With r2SCAN+U, we obtain for tetragonal NpCoK2O6 (I4/mmm, tetragonal) a unit-cell volume (20 atoms) of 287.2 Å³ and a volume per atom of 14.36 Å³. With PET-OMat-S (machine-learned potential), we obtain for orthorhombic Fe2La3Ge2 (Immm, orthorhombic) a unit cell volume (14 atoms) of 332.5 Å³ and a volume per atom of 23.75 Å³. Calculations on monoclinic NbCo2BaN3 (P21/m, monoclinic) with HSE06 hybrid DFT yield a unit cell volume (Z = 2) of 197.4 Å³. Calculations on Hg3S2Se (Cc) with MACE-MPA-0 (machine-learned potential) yield a volume of the unit cell (24 atoms) of 681.0 Å³. With DFT (PBE), we obtain for hexagonal ZnW6SiTe6 (P-6, hexagonal) a cell volume (14 atoms) of 335.5 Å³. Calculations on NaTl-type CdLi (Fd-3m, cubic) with DFT (PBE) yield a unit cell volume (16 atoms) of 305.1 Å³. With r2SCAN meta-GGA, we obtain for Li8Mg4Hg3ZnP8 (Pm) a volume of the unit cell of 425.5 Å³ and a number of formula units Z of 1. Calculations on monoclinic Sb2SSeTe (C2/m, monoclinic) with rev-vdW-DF2 yield a unit cell volume (20 atoms) of 563.2 Å³. With r2SCAN+rVV10, we obtain for wolframite TaInO4 a cell volume V (Z = 2) of 143.9 Å³ and a volume per atom of 11.99 Å³. With WC, we obtain for trigonal AlGa5Sb4As2 (P3m1, trigonal) a unit cell volume (12 atoms) of 325.8 Å³. With MACE-MPA-0 (machine-learned potential), we obtain for triclinic SnSiGeO6 (P1, triclinic) a conventional cell volume of 137.4 Å³, a number of atoms in the cell of 9 and a volume per atom of 15.26 Å³. With rSCAN, we obtain for tetragonal Al2Mg6Sr (P4/mmm, tetragonal) a volume of the unit cell of 218.1 Å³ and a number of formula units Z of 1. Calculations on hexagonal BCl3 (P63/m, hexagonal) with rVV10 yield a unit-cell volume of 197.0 Å³, a number of formula units Z of 2 and a volume per atom of 24.62 Å³. With r2SCAN+rVV10, we obtain for hexagonal AuCaSb (P63mc, hexagonal) a unit cell volume (Z = 2) of 146.3 Å³. With PET-OMAD-S (machine-learned potential), we obtain for HfSeH2 (R3m) a unit cell volume (hexagonal axes) of 139.1 Å³, a number of formula units Z of 3 and a volume per atom of 11.59 Å³. Calculations on tetragonal GaLi8 (I4/mmm, tetragonal) with mBEEF yield a unit cell volume of 306.4 Å³, a number of atoms in the cell of 18 and a volume per atom of 17.02 Å³. Calculations on tetragonal Cu2SrSiS4 (I-42m, tetragonal) with DFT (PBEsol) yield a cell volume V (16 atoms) of 306.7 Å³. Calculations on rhombohedral Pb2STe (R3m, rhombohedral) with HSE06 hybrid DFT yield a unit-cell volume (hexagonal axes) of 385.8 Å³ and a number of formula units Z of 3. With r2SCAN meta-GGA, we obtain for melilite CoSr2Si2O7 a volume of the unit cell (24 atoms) of 332.4 Å³. With r2SCAN+D3(BJ)-ATM, we obtain for monoclinic BiPO5 (Cc, monoclinic) a cell volume V of 386.8 Å³ and a number of atoms in the cell of 28. Calculations on orthorhombic Lu3LaSe4F4 (Imm2, orthorhombic) with r2SCAN+D3(BJ)-ATM yield a cell volume (Z = 2) of 436.8 Å³. Calculations on trigonal Eu2Cs3F9 (P-3m1, trigonal) with r2SCAN+rVV10 yield a cell volume (Z = 1) of 301.7 Å³. Calculations on monoclinic Te2P2S (C2/m, monoclinic) with PET-OMAD-S+D3(BJ) (machine-learned potential) yield a volume of the unit cell of 209.5 Å³ and a number of formula units Z of 2. With EAM (force field), we obtain for tetragonal CoPt2 (I4/mmm, tetragonal) a volume of the conventional unit cell of 81.61 Å³ and a number of atoms in the cell of 6.